First-principles data

With r²SCAN, we obtain for the V 2p core level of brannerite-type MgV2O6 in C2/m (reference: vanadium, in space group 229) a binding energy relative to the valence band maximum of 514.53 eV, a XPS chemical shift of 2.43 eV, an initial-state component of the XPS chemical shift of 0.62 eV and a final-state contribution to the CLS of 1.81 eV.
With r²SCAN, we obtain for the C 1s core level of orthorhombic cesium guanidinate in Pnma, orthorhombic (reference: graphite, in space group 194) a binding energy relative to the valence band maximum of 286.28 eV, a XPS chemical shift of 1.88 eV, an initial-state component of the XPS chemical shift of 0.44 eV and a final-state contribution to the CLS of 1.44 eV.